Computed values

## TiRh₂Li (P4/mmm, #123)
PBEsol+DMFT results
max. long-lived d moment (PM state): 0.078 Bohr magnetons
maximum instantaneous local moment of a d shell: 1.545 Bohr magnetons
quasiparticle mass renormalisation: 1.120

## Rb2BaNb2O7 (I4/mmm)
r2SCAN+rVV10 results
crystal density: 5.50 g/cm3
energy relative to the most stable decomposition products: -44 meV/atom
E_coh: 6.01 eV/atom